RPBE gives monoclinic Pd$_6$Ag$_3$Ge (P2$_1$/m) a DFT-RPBE adsorption energy E$_{ads}$ of O of 1.31 eV.
RPBE predicts that tetragonal Y$_2$CdGe$_2$ (P4/mbm) (remark: −2.00 eV and −1.73 eV on other faces) has a DFT-RPBE adsorption energy E$_{ads}$ of O of -2.119 eV.
RPBE gives a (001)-oriented surface of triclinic Ti$_5$AlGeSi$_8$ (P-1) a DFT-RPBE adsorption energy E$_{ads}$ of O of -1.03 eV, a RPBE adsorption energy of NH$_2$ of -0.68 eV and a ΔE(*O) − ΔE(*NH$_2$) (GGA-RPBE) of -0.35 eV.
RPBE predicts that a (100)-oriented surface of cubic SrRh$_4$As$_{12}$ (Im-3) has a DFT-RPBE adsorption energy E$_{ads}$ of O of 0.23 eV, a RPBE adsorption energy of CO of -0.91 eV and a ΔE(*O) − ΔE(*CO) (GGA-RPBE) of 1.13 eV.